compound	symmetry	theory	distance between nearest iron atoms [Å]	Fe–Ir nearest-neighbor distance [Å]	Hf–Ir nearest-neighbor distance [Å]
Hf2Fe3Ir	P63/mmc, no. 194	r2SCAN meta-GGA	2.40	2.56	2.91